{"formula": "NaSbI4", "sg": "P2/c", "xc": "r2SCAN+rVV10", "unit cell volume (12 atoms) [Å³]": 468.7}
{"formula": "Mn3Ni", "sg": "P-4m2", "xc": "r2SCAN", "unit cell volume [Å³]": 52.16, "number of formula units Z": 1}